Calculated properties

Sb2Se3 in P21/c (at 300 K) was studied in r²SCAN+rVV10, where its median mean free path of heat carriers equals 20 nm, its median phonon group velocity (heat-carrying modes) equals 1.4 km s⁻¹ and its median lifetime of heat-carrying phonons equals 14 ps.
Within DFT (r2SCAN), O6 Sc1 Y3 in No. 148 (temp. 300 K) is found to have a median mean free path of heat carriers of 96 nm, a median phonon group velocity (heat-carrying modes) of 3.5 km s⁻¹ and a median lifetime of heat-carrying phonons of 25 ps.
CuAlS2 in P-4m2 (at 300 K) was studied in DFT (r2SCAN), where its median mean free path of heat carriers equals 190 nm, its median phonon group velocity (heat-carrying modes) equals 3.1 km s⁻¹ and its median lifetime of heat-carrying phonons equals 43 ps.
Within r²SCAN+rVV10, Bi1 La1 Se3 in No. 11 (temp. 600 K) is found to have a median mean free path of heat carriers of 8.3 nm, a median phonon group velocity (heat-carrying modes) of 1.6 km s⁻¹ and a median lifetime of heat-carrying phonons of 4.6 ps.